First-principles data

compound	symmetry	functional	permittivity at 633 nm (ε2)
CeNi2Sn2	I4/mmm	r2SCAN meta-GGA	9.4